Compound	Space group	Functional	Result
Mg$_{3}$AsN	I4/mcm	DFT-r2SCAN	unit cell volume (20 atoms) 296.4 Å³
Rh$_{4}$Si$_{5}$	P2$_{1}$/m	DFT-r2SCAN	unit cell volume 254.5 Å³; number of formula units Z 2